DFT results

CuAu-I In0.5Al0.5As / HSE06+SOC / undoped conductivity over relaxation time (a, 900 K): 0.00056 ×10¹⁸ per Ω m s / undoped conductivity over relaxation time (c, 900 K): 0.00032 ×10¹⁸ per Ω m s